CsRh2As2 (I4/mmm) / r2SCAN / signed spin polarisation of the current (majority +, minority −) 0.0 %
Cs2Lu3Zn5Ge5 (P3m1) / r2SCAN / signed spin polarisation of the current (majority +, minority −) 0.0 % / lowest intraband plasma frequency over all polarization directions 1.17 eV / highest Drude plasma frequency along any direction 3.28 eV / ρ$_{0λ}$ 38.0 10⁻¹⁶ Ω m² / best-axis ρλ product 28.8 10⁻¹⁶ Ω m² / highest ρλ among the transport axes 103.9 10⁻¹⁶ Ω m²
Pt4Si (P4/nmm) / r2SCAN / signed spin polarisation of the current (majority +, minority −) 0.0 % / lowest intraband plasma frequency over all polarization directions 4.35 eV / highest Drude plasma frequency along any direction 5.81 eV / ρ$_{0λ}$ 11.4 10⁻¹⁶ Ω m² / best-axis ρλ product 9.7 10⁻¹⁶ Ω m² / highest ρλ among the transport axes 17.7 10⁻¹⁶ Ω m²
monoclinic La$_{5}$B$_{2}$O$_{2}$N$_{4}$ (C2/m) / r2SCAN+rVV10 / signed spin polarisation of the current (majority +, minority −) 0.0 % / r.m.s. velocity on the Fermi surface 4.44 10⁵ m/s / lowest intraband plasma frequency over all polarization directions 1.88 eV / ρ$_{0λ}$ 30.8 10⁻¹⁶ Ω m² / best-axis ρλ product 19.3 10⁻¹⁶ Ω m² / highest ρλ among the transport axes 56.3 10⁻¹⁶ Ω m²
hexagonal La$_{2}$Pt$_{2}$I (P6$_{3}$/mmc) / r2SCAN+rVV10 / signed spin polarisation of the current (majority +, minority −) 0.0 % / r.m.s. velocity on the Fermi surface 2.50 10⁵ m/s / lowest intraband plasma frequency over all polarization directions 2.18 eV / ρ$_{0λ}$ 20.6 10⁻¹⁶ Ω m² / best-axis ρλ product 17.8 10⁻¹⁶ Ω m² / highest ρλ among the transport axes 30.0 10⁻¹⁶ Ω m²
tetragonal LaCu$_{5}$PO (I4/mmm) / r2SCAN+rVV10 / signed spin polarisation of the current (majority +, minority −) 0.0 % / r.m.s. velocity on the Fermi surface 6.56 10⁵ m/s / lowest intraband plasma frequency over all polarization directions 0.51 eV / ρ$_{0λ}$ 21.7 10⁻¹⁶ Ω m² / best-axis ρλ product 14.7 10⁻¹⁶ Ω m² / highest ρλ among the transport axes 564.3 10⁻¹⁶ Ω m²
trigonal Lu$_{2}$NBr$_{2}$ (P$\bar{3}$m1) / r2SCAN+rVV10 / signed spin polarisation of the current (majority +, minority −) 0.0 %
orthorhombic Sc$_{3}$P (Pnma) / r2SCAN / signed spin polarisation of the current (majority +, minority −) 0.0 % / lowest intraband plasma frequency over all polarization directions 0.97 eV / highest Drude plasma frequency along any direction 1.33 eV / ρ$_{0λ}$ 60.4 10⁻¹⁶ Ω m² / best-axis ρλ product 43.6 10⁻¹⁶ Ω m² / highest ρλ among the transport axes 79.6 10⁻¹⁶ Ω m²
monoclinic LuNiIrB (C2) / PBE / signed spin polarisation of the current (majority +, minority −) 0.0 %
orthorhombic BaInGe$_{5}$ (Cmc2$_{1}$) / r2SCAN+rVV10 / signed spin polarisation of the current (majority +, minority −) 0.0 % / r.m.s. velocity on the Fermi surface 6.78 10⁵ m/s / lowest intraband plasma frequency over all polarization directions 1.29 eV / ρ$_{0λ}$ 35.5 10⁻¹⁶ Ω m² / best-axis ρλ product 14.4 10⁻¹⁶ Ω m² / highest ρλ among the transport axes 151.9 10⁻¹⁶ Ω m²
hexagonal RaW$_{3}$P$_{3}$ (P6$_{3}$/m) / r2SCAN / signed spin polarisation of the current (majority +, minority −) 0.0 % / lowest intraband plasma frequency over all polarization directions 1.37 eV / highest Drude plasma frequency along any direction 2.67 eV / ρ$_{0λ}$ 30.0 10⁻¹⁶ Ω m² / best-axis ρλ product 16.8 10⁻¹⁶ Ω m² / highest ρλ among the transport axes 49.3 10⁻¹⁶ Ω m²
trigonal Mo$_{2}$PoSe$_{4}$ (P$\bar{3}$m1) / r2SCAN+rVV10 / signed spin polarisation of the current (majority +, minority −) 0.0 % / r.m.s. velocity on the Fermi surface 11.66 10⁵ m/s / lowest intraband plasma frequency over all polarization directions 0.00 eV / ρ$_{0λ}$ 36.3 10⁻¹⁶ Ω m² / best-axis ρλ product 24.2 10⁻¹⁶ Ω m² / highest Drude plasma frequency along any direction 5.15 eV